DFT results

With DFT (r2SCAN), we obtain for Sr2Pd2Ag3 (space group C2/m) a density of states at the Fermi level of 0.35 per eV per atom.

Calculations on TlIn2H3F6 (space group C2/m) with DFT-PBEsol yield a mean atomic volume of 18.8 Å3/atom.

Calculations on Ti5Mo3 (space group P4/mmm) (-2.25% uniaxial strain along [001], other dimensions held) with LAK yield a computed band gap of 0.00 eV. Experiment gives unstrained Ti0.625Mo0.375 (alloy, bcc, Im-3m) a band gap of 0 eV (a metal, no gap).

With HSEsol, we obtain for Ti3VCN3 (space group R3m) a DOS near E_F (about ±0.2 eV) of 0.315 states/eV per atom.

Calculations on RbBa2PuBr8 (space group Pmmm) with hybrid DFT (HSE06) yield a computed band gap of 2.99 eV.

Calculations on U2Ga3Al (space group P63/mmc) with DFT (r2SCAN) yield a magnitude of the U spin magnetic moment with spin-orbit coupling of 1.64 μB.

Calculations on Ba2NBr (space group R-3m) with DFT (r2SCAN) yield a r²SCAN energy gap without spin-orbit interaction of 1.26 eV.

With DFT-PBEsol, we obtain for La6PSb5 (space group C2/m) a DOS near E_F (about ±0.4 eV) of 0.234 states/eV per atom.

With MVS, we obtain for Hf2W7 (space group P-3m1) (-3% biaxial strain in the (0001) plane) a DOS near E_F (about ±0.2 eV) of 0.643 states/eV per atom.

Calculations on Y2Ru2Al (space group C2/c) with DFT (r2SCAN) yield a bare Drude plasma energy of 2.77 eV, an unscreened plasma energy (minimum over polarisation directions) of 2.49 eV, a lowest plasmon energy of 13.62 eV, a solar absorptance of an opaque sample of 43 %, a daylight transmittance of a 10 nm film of 21 % and a bandwidth of hyperbolic dispersion of 0.00 eV.

With DFT (r2SCAN), we obtain for In4GaSb5 (space group Imm2) (+1.2% biaxial strain in the (001) plane) a longest Sb bond length in the first coordination shell of 2.852 Å and a strain perpendicular to the (001) plane of -1.221 %.

Calculations on Cu2ZnSnO4 (space group P1) with hybrid DFT (HSE06) yield a computed band gap of 1.74 eV.